Calculations on n-type carriers in Ag2CdSnSe3S (Cm) with r2SCAN + SOC (remark: The undoped crystal's own electrons and holes change the coefficient by 10 μV/K or more up to 10¹⁸ per cm³ at 600 K and up to 10¹⁹ at 900 K, and the second set's often at heavier doping and lower temperature too. Those values hang on the gap, and on giving electrons and holes the same relaxation time. r2SCAN usually makes a gap too narrow. HSE06 gives these bands a gap of 0.81 eV) yield a maximum PF/τ at 900 K with a Seebeck coefficient of at least 100 μV/K in magnitude of 5.3 ×10¹⁰ W/(m K² s).
With RPA@r2SCAN, we obtain for the iridium lead germanide Ir2PbGe (P-6m2) a mixing enthalpy with respect to P63/mmc IrPb and P63/mmc IrGe of 71.05 meV atom⁻¹.
Calculations on Hf2SnSSe5 (P3m1) with r2SCAN+D3(BJ) yield a lowest q = 0 optical phonon frequency ν_opt (minus sign if imaginary) of 17.44 cm⁻¹.
With r2SCAN+rVV10, we obtain for Ho(OH)2Cl (P21/m) a valence band DOS mass of 2.1 m₀, an effective valence band density of states (300 K) of 7.4e+19 cm⁻³ and an energy offset between the first and second valence bands of 0.12 eV.
Calculations on the (11-20) surface of Cu2HfGe (P63/mmc) with r2SCAN yield a surface energy σ of 1.58 J/m2.
Calculations on MoCr2Ni9 intermetallic (P4/mmm) with r2SCAN yield a magnitude of CQ(Cr) of 1.80 MHz and a frequency of the uppermost Cr NQR line of 0.901 MHz.
With r2SCAN, we obtain for Ir2ZnIn2 intermetallic (C2/c) a ⟨V_Bader⟩(Ir) of 21.4 Å^3, a ⟨V_Bader⟩(Zn) of 12.8 Å^3 and a ⟨V_Bader⟩(In) of 17.1 Å^3.
With PBEsol, we obtain for the hafnium zirconium aluminum carbide Hf2ZrAlC4 (Pmmm) a lowest q = 0 optical phonon frequency ν_opt (minus sign if imaginary) of 126.1 cm⁻¹, an electron-phonon coupling strength λ of 0.393 and an electronic MFP λe (T = 300 K) of 6.965 nm.
With r2SCAN, we obtain for the nickel gallium phosphide Ni8GaP2 (P-1) a CIELAB lightness L* of 77, an a* value of 1, a CIELAB yellow-blue coordinate b* of 4 and a metric chroma C*ab of 4.
Calculations on L21 VNi2Ga with HSE12s yield a lowest q = 0 optical phonon frequency ν_opt (minus sign if imaginary) of 164.8 cm⁻¹.
With r2SCAN+rVV10, we obtain for Cs2H2Po (C2/c) an energy above the hull (EAH) of 0.0 meV atom⁻¹, a cohesive energy of the solid of 2.43 eV atom⁻¹, a density of 4.36 g/cc and a formation energy E_f calculated with spin–orbit coupling (SOC) of -0.654 eV atom⁻¹.
Calculations on SrIrPdGa2 (P4/nmm) with r2SCAN yield a DOS(EF) (with SOC) of 0.50 per eV per atom.
With PET-OMat-S (machine-learned potential), we obtain for ordered GeS0.4Se0.4Te0.2 (R3m) a bulk modulus K of 35 GPa.
Calculations on the terbium copper germanide TbCu2Ge2 (I4/mmm) with r2SCAN (remark: metallic, and in good metals electrons carry most of the heat) yield a Pugh's ratio B/G of 1.82, a longitudinal sound velocity of 4.76 km/s, a shear sound velocity of 2.68 km/s, an average sound velocity of 2.98 km/s, a ΘD of 348 K and a minimum lattice thermal conductivity of 0.86 W/m-K.
With HSE06, we obtain for a Si antisite on the N site in Ca5Si2N6 (C2/m) (4i position, fractional coordinates 0.39, 0, 0.58) an ε(3+/0) − Ev of 0.89 eV, an Ec − ε(3+/0) of 2.83 eV, an ε(0/1-) − Ev of 1.64 eV and an Ec − ε(0/1-) of 2.08 eV.
With PET-OMAD-S (machine-learned potential), we obtain for TaW6 intermetallic (I4/mmm) a bulk modulus K of 275 GPa.
Calculations on the strontium calcium tin nitride Sr6CaSn3N2 (Cmmm) with r2SCAN yield an electron occupation of the 5s subshell per tin atom of 1.7, a band center ε_5s − EF of occupied Sn states of -6.79 eV, an electron occupation of the 5p subshell per tin atom of 3.8, a band center ε_5p − EF of occupied Sn states of -1.42 eV, an electron occupation of the 2p subshell per nitrogen atom of 4.9 and a band center ε_2p − EF of occupied N states of -1.53 eV.
Calculations on FeBi2 (Pnnm) with PBEsol (remark: doubtful: it relaxed to a cell whose proportions differ from the given one's by over 8%) yield a ΔHf of 0.22 eV atom⁻¹.
With HLE17, we obtain for the potassium aluminum selenide KAlSe2 (I4/mcm) (-1.2% isotropic strain within the (001) plane) an electron effective mass m* of 0.30 m₀.
Calculations on Al on In's site next to Mg on In's site in bixbyite In2O3 (Ia-3) with PBE0 (remark: the host may rearrange around Al_In–Mg_In(+2); the host may rearrange around Mg_In(+1)) yield a pair binding energy (positive if bound) for Al_In^{•} + Mg_In^{•} → (Al_In–Mg_In)^{••} of 0.08 eV.
Calculations on the YCu2/c-BN(110) interface with r2SCAN yield a specific interface energy γi of 2.93 J/m2.
Calculations on the P4/nmm CaHI(001)/Fm-3m BaS(100) interface with r2SCAN+rVV10 yield a work of separation W_sep of 0.226 J/m2, a shortest distance across the interface of 3.73 Å and a potential step due to the interface dipole of 0.0540 eV.
Calculations on the rubidium strontium uranium sulfide Rb2SrUS4 (P2/m) with r2SCAN+rVV10 yield a spin splitting between the valence band edges of 1.45 eV and an opposite-spin conduction band edge above the CBM of 0.90 eV.
With r2SCAN, we obtain for LaAu3In4 intermetallic (P4/mmm) a resistivity ρ at 300 K of 21.0 micro-ohm cm.
With r2SCAN+rVV10, we obtain for AuTe2I (Pmma) a bulk modulus K of 39 GPa.
With r2SCAN, we obtain for Ta6VFe intermetallic (I4/mmm) a magnetic moment per atom of 0.16 μB/atom.
Calculations on NiFeTeO6 (P42nm) with HSE06 yield a calculated minimum vertical gap between the valence and conduction bands of 1.50 eV and a bandgap calculated with spin–orbit coupling (SOC) of 1.45 eV.
Calculations on ZrCoCuIn (F-43m) with r2SCAN yield a volume dependence of the magnetic moment, ∂ln m/∂ln V of 0.97 and a K of 129 GPa.
With r2SCAN+rVV10, we obtain for the potassium gallium iodide K2GaI5 (I4mm) an electron occupation of the 3p subshell per potassium atom of 6.0, a VBM-referenced center of mass of the occupied K 3p partial DOS of -13.61 eV, an electron occupation of the 4s subshell per gallium atom of 1.1, a VBM-referenced center of mass of the occupied Ga 4s partial DOS of -6.68 eV, an electron occupation of the 4p subshell per gallium atom of 1.8 and an electron occupation of the 5p subshell per iodine atom of 5.4.
With r2SCAN, we obtain for WPd4 intermetallic (R-3m) a bulk modulus K of 209 GPa.
With r2SCAN + SOC, we obtain for the scandium platinum silicide Sc2Pt3Si2 (Pbam) (remark: The undoped crystal's own electrons and holes change the coefficient by 10 μV/K or more up to 10²¹ per cm³ at 300 K, up to 10²¹ at 600 K and up to 10²¹ at 900 K, and the second set's often at heavier doping and lower temperature too. Those values hang on the overlap, and on giving electrons and holes the same relaxation time. HSE06 gives these bands no gap) a relaxation-time-normalized electrical conductivity of the undoped crystal parallel to the c axis at 300 K of 110 ×10¹⁸ per Ω m s, a relaxation-time-normalized electrical conductivity of the undoped crystal parallel to the c axis at 600 K of 110 ×10¹⁸ per Ω m s and a relaxation-time-normalized electrical conductivity of the undoped crystal parallel to the c axis at 900 K of 110 ×10¹⁸ per Ω m s.
With r2SCAN+rVV10, we obtain for the F-43m CdTe(110)/Fm-3m BaTe(100) interface a work of separation W_sep of 0.286 J/m2, a shortest distance across the interface of 2.95 Å and a potential step due to the interface dipole of 1.06 eV.